Simulation summary

With r2SCAN, we obtain for a self-trapped electron in RbYO2 in R-3m (remark: no self-trapped carrier was found) a self-trapping energy of 0.00 eV. Calculations on Rb2AcUTe4 in P2/m with r2SCAN+rVV10 yield an effective density of states in the valence band at 300 K of 1e+20 cm^-3, an energy separation to the next valence band of the same spin of 0.04 eV and an energy distance to the opposite-spin VBM of 1.52 eV. With r2SCAN, we obtain for MnGaIO<sub>6</sub> in P-31c, No. 163 an ab-plane effective electron mass of 0.42 m_0 and a c-axis electron effective mass of 0.51 m_0. With r2SCAN+rVV10, we obtain for CsRbGeTe<sub>2</sub>Se in C2/m, No. 12 a mean Bader atomic volume of cesium of 41.6 Å³, a mean Bader atomic volume of rubidium of 30.3 Å³, a mean Bader atomic volume of germanium of 18.7 Å³, a mean Bader atomic volume of tellurium of 55.6 Å³ and a mean Bader atomic volume of selenium of 40.0 Å³. Calculations on YO2 in P-1 with PET-OMAD-S (machine-learned potential) yield a lowest zone-centre optic mode frequency (negative when imaginary) of 44.04 cm⁻¹. With r2SCAN, we obtain for Ni<sub>2</sub>RhIrAl<sub>4</sub> in R-3m, No. 166 a computed band gap with SOC of 0.00 eV. With r2SCAN, we obtain for Zr<sub>4</sub>GaSb in P-6m2, No. 187 an enthalpy of formation of -0.6 eV per atom. With r2SCAN, we obtain for Y2CoRu3 in R-3m an elastic tensor component C<sub>11</sub> of 215 GPa, an elastic tensor component C<sub>12</sub> of 167 GPa, an elastic tensor component C<sub>13</sub> of 101 GPa, an elastic tensor component C<sub>33</sub> of 231 GPa, an elastic tensor component C<sub>44</sub> of 43.4 GPa and an elastic tensor component C<sub>14</sub> of 10.2 GPa. Calculations on Ca<sub>2</sub>HfTaAs<sub>4</sub> in P2/m, No. 10 with r2SCAN yield an elastic tensor component C<sub>44</sub> of 70.8 GPa, an elastic tensor component C<sub>55</sub> of 71.0 GPa, an elastic tensor component C<sub>66</sub> of 59.0 GPa, an elastic tensor component C<sub>15</sub> of -24.5 GPa, an elastic tensor component C<sub>25</sub> of 24.9 GPa and an elastic tensor component C<sub>35</sub> of 0.2 GPa. With r2SCAN, we obtain for Sr3Ga9Al2 in Immm a reflectance at a wavelength of 450 nm of 66 %, a reflectance at a wavelength of 550 nm of 65 %, a reflectance at a wavelength of 633 nm of 63 % and a reflectance at a wavelength of 650 nm of 62 %. With r2SCAN+rVV10, we obtain for KUBr<sub>6</sub> in C2/m, No. 12 an enthalpy of formation of -1.6 eV per atom. Calculations on Ca3Ir2Zn3 in Cmcm with r2SCAN yield a lightness (L*) of 79, a CIE 1976 a* coordinate of 0.00, a CIELAB b* of 0.00 and a metric chroma C*<sub>ab</sub> of 1.